First-principles data

PET-OMat-S (machine-learned potential) predicts that ZrNiCu4 (F-43m) has a unit cell volume of 318.7 Å³, a number of formula units Z of 4 and a volume per atom of 13.28 Å³.

r2SCAN+D3(BJ)-ATM gives InTeS2 (R-3m) a unit cell volume (hexagonal axes, Z = 3) of 302.6 Å³.